Calculated properties

Within r2SCAN+D3(BJ), NbSn2Se6 in C2/m is found to have a unit cell volume of 456.4 Å³ and a number of formula units Z of 2.

Within GGA-PBEsol, CoNi4Si10 in I4/m is found to have a unit cell volume of 385.0 Å³ and a number of formula units Z of 2.

Within MACE-MPA-0 (machine-learned potential), Ca4SeTe3 in P-4m2 is found to have a unit cell volume of 301.5 Å³, a number of atoms in the cell of 8 and a volume per atom of 37.69 Å³.

Within PET-OMat-S (machine-learned potential), CuAg3Cl4 in P-43m is found to have a unit cell volume of 203.1 Å³ and a number of atoms in the cell of 8.

Within r2SCAN+rVV10, Bi2CuO2I3 in C222_1 is found to have a unit cell volume of 789.4 Å³ and a number of formula units Z of 4.

Within vdW-DF-cx, InCl3 in C2/m is found to have a unit cell volume of 434.9 Å³ and a number of formula units Z of 4.

V2MoO6 in P-31m was studied in r²SCAN, where its unit cell volume equals 90.93 Å³ and its number of atoms in the cell equals 9.

Within r²SCAN, Li12Zn3Al3Sn2 in R3m is found to have a unit cell volume (hexagonal axes) of 955.8 Å³ and a number of formula units Z of 3.

MgLaPdSi2 in F222 was studied in PET-OMAD-S (machine-learned potential), where its unit cell volume (20 atoms) equals 376.1 Å³.

GaCl2I in C2/m was studied in rVV10, where its unit cell volume equals 533.2 Å³, its number of atoms in the cell equals 16 and its volume per atom equals 33.33 Å³.

V2MoO8 in C2/m was studied in r²SCAN, where its unit cell volume equals 274.6 Å³ and its number of atoms in the cell equals 22.

Within GGA-PBE, Cs2TiBr6 in Fm-3m is found to have a unit cell volume (Z = 4) of 1360 Å³.

Within r2SCAN+rVV10, ScAg2In in Fm-3m is found to have a unit cell volume of 301.9 Å³ and a number of atoms in the cell of 16.

Within PBEsol+D3(BJ)-ATM, Sc3Pd2Al3Ga in P-6 is found to have a unit cell volume of 151.7 Å³ and a number of atoms in the cell of 9.

Within r2SCAN+rVV10, Co20TaSe42 in P-3 is found to have a unit cell volume of 1141 Å³ and a number of formula units Z of 1.

Hf4Ru3Zn in P4/mmm was studied in MACE-MPA-0 (machine-learned potential), where its unit cell volume (8 atoms) equals 138.7 Å³.

Within r²SCAN, TiFe4Pt in F-43m is found to have a unit cell volume of 312.2 Å³ and a number of formula units Z of 4.

Within r²SCAN, Ga3AlN2P2 in Cm is found to have a unit cell volume of 243.6 Å³ and a number of formula units Z of 2.

Within r²SCAN, SrAgO2 in P3_112 is found to have a unit cell volume of 207.2 Å³ and a number of formula units Z of 3.

Within PET-OMAD-S (machine-learned potential), nickel carbide in R-3c is found to have a unit cell volume (hexagonal axes) of 226.9 Å³ and a number of formula units Z of 6.

Within GFN1-xTB (tight binding), In2Al2As3Sb in R3m is found to have a unit cell volume (hexagonal axes) of 602.5 Å³ and a number of formula units Z of 3.

SnPtS2Se2 in Pm was studied in PBE+D3(BJ), where its unit cell volume equals 127.8 Å³ and its number of atoms in the cell equals 6.

BaMnGa in P4/nmm was studied in r²SCAN, where its unit cell volume equals 170.2 Å³ and its number of atoms in the cell equals 6.

MnSnTaS6 in P3m1 was studied in DFT-LDA, where its unit cell volume equals 167.6 Å³ and its number of atoms in the cell equals 9.